When LaNi$_{2}$SnSb (P4/nmm, No. 129) is calculated with r2SCAN, the DOS(E$_{F}$) (with SOC) is 0.69 per eV per atom.
When BaOs(PO$_{4}$)$_{2}$ (C2/m, No. 12) is calculated with HSE06, the computed E$_{g}$ (direct) is 2.18 eV.
We ran MACE-MPA-0 (machine-learned potential) on Mn$_{3}$Ga (Pmm2, No. 25) and found that its formation energy per atom is 0.0 eV per atom.
When a-In$_{0.59}$Al$_{0.33}$Si$_{0.08}$O$_{1.54}$ is calculated with r²SCAN+rVV10 (remark: a learned potential made the glass), the ⟨Z*⟩ of Al is 2.84 e, the ⟨Z*⟩ of In is 3.23 e, the ⟨Z*⟩ of O is -2.01 e and the ⟨Z*⟩ of Si is 3.25 e.
When NiSnF$_{4}$ (C2/c, No. 15) is calculated with r²SCAN+U, the magnitude of the Ni spin magnetic moment with spin-orbit coupling is 1.74 μB.
When RbSc$_{3}$F$_{10}$ (Pmma, No. 51) is calculated with r2SCAN, the formation energy per atom is -4.1 eV per atom.
When Ca$_{2}$NiAu$_{3}$Ga$_{4}$ (P$\bar{4}$m2, No. 115) is calculated with r2SCAN, the reflectivity (450 nm) is 61 %, the reflectivity (550 nm) is 64 %, the reflectivity (633 nm) is 67 % and the reflectivity (650 nm) is 67 %.
When Aurivillius-phase calcium bismuth tantalate (Cmc2$_{1}$, No. 36) is calculated with HSE06, the computed E$_{gap}$ with SO coupling is 4.04 eV and the computed minimum vertical band gap in the presence of SOC is 4.07 eV.
We ran LDA on SrFe2S6 (P-31m) (remark: doubtful: it includes the strain energy of another functional's geometry) and found that its formation energy per atom is -0.9 eV per atom.
We ran r²SCAN+rVV10 on hexagonal NiSb(10$\bar{1}$1) on top of rhombohedral RbNdO$_{2}$(10$\bar{1}$4) and found that its shortest interatomic distance across the interface is 1.82 Å and its interfacial dipole shift is 2.41 eV.
We ran r²SCAN+U on Zn2FeAl3O8 (R-3m) (at 300 K) and found that its lattice thermal conductivity κ$_{L}$ is 25 W/mK, its lattice thermal conductivity κ$_{pure}$ of isotopically pure material is 25 W/mK, its lattice thermal conductivity κ$_{L}$ for 100 nm grains is 12 W/mK, its phonon thermal diffusivity is 8.3 mm²/s, its isochoric heat capacity per unit volume is 2.99 MJ/(m³ K) and its heat-capacity-weighted anharmonic phonon linewidth as a percentage of frequency is 1.0.
When MnPtF6 (R-3) is calculated with r2SCAN, the magnetization M is 0.0 μ_B/atom.
We ran r²SCAN+rVV10 on ZrTi$_{2}$Ga$_{5}$ (P4/mbm, No. 127) and found that its bulk modulus K is 118 GPa.
When Sn$_{2}$GeSi (C2, No. 5) (+2.4% [100] uniaxial strain) is calculated with GFN1-xTB (tight binding), the volume per atom is 28 Å^3/atom.
We ran HSE06+SOC on electrons in Hf3N4 (C2/m) and found that its Seebeck coefficient at 900 K and a carrier concentration of 1e+18 cm⁻³ is -630 μV K⁻¹, its Seebeck coefficient at 900 K and a carrier concentration of 1e+19 cm⁻³ is -432 μV K⁻¹, its Seebeck coefficient at 900 K and a carrier concentration of 1e+20 cm⁻³ is -238 μV K⁻¹ and its Seebeck coefficient at 900 K and a carrier concentration of 1e+21 cm⁻³ is -76 μV K⁻¹.
When Sc$_{2}$Cu (Pnma, No. 62) is calculated with r2SCAN, the unscreened Drude plasma energy is 1.88 eV, the minimum unscreened ħω_p over polarizations is 1.70 eV, the energy of the lowest plasmon mode is 13.02 eV, the plasmonic figure of merit −ε′/ε″ at 633 nm is 0.09, the solar energy absorption of an opaque layer is 47 % and the VLT (10 nm film) is 33 %.